DFT results

crystal, symmetry, case, method, mean isomer shift against Ir metal [mm/s]
Al2Ir3Mg, Cmmm, iridium-193 Mössbauer spectra, r2SCAN, -0.40
CuIr8, I4/mmm, iridium-193 Mössbauer spectra, r2SCAN, 0.10
Al2CuIr2MnV2, P-4m2, iridium-193 Mössbauer spectra, r2SCAN, 1.24
Hf2FeCoIr2In2, P-4m2, 193Ir Mössbauer spectrum, r2SCAN, 0.52
HfTi4Ir5, P4/mmm, 193Ir Mössbauer spectrum, r2SCAN, 1.23
RuIr5, P4/mmm, 193Ir Mössbauer spectrum, r2SCAN, 0.20